First-principles data

[r2SCAN+U] FO5V3 [Pc, monoclinic]: electron effective mass = 4.00 m₀
[r2SCAN+rVV10] BrI5Rb6 [C2/m, monoclinic]: electron effective mass = 0.35 m₀
[DFT (PBEsol)] Cu2LaO4Y [P-6m2, hexagonal], (2,2) superlattice: electron effective mass = 0.96 m₀
[DFT (r2SCAN)] BeGa2La2O7 [P-421m, tetragonal]: electron effective mass = 0.52 m₀
[DFT (PBEsol)] Al2Ge2O7 [C2/m, monoclinic], at a pressure of 9 GPa: electron effective mass = 0.36 m₀
[DFT (r2SCAN)] CaCuFSe [P4/nmm, tetragonal]: electron effective mass = 0.31 m₀
[DFT (r2SCAN)] AcNa5O4 [C2/m, monoclinic]: electron effective mass = 0.38 m₀
[DFT (r2SCAN)] CsBr2F11 [I4/mcm]: electron effective mass = 5.80 m₀
[DFT (PBEsol)] AlInS2 [Ima2, orthorhombic]: electron effective mass = 0.31 m₀
[r2SCAN+U] Ni9O10 [P-1, triclinic]: electron effective mass = 2.90 m₀
[r2SCAN+rVV10] Br4NpO2Rb2 [C2/m, monoclinic]: electron effective mass = 44.00 m₀
[DFT (r2SCAN)] Na2SeO3 [P21/c]: electron effective mass = 1.50 m₀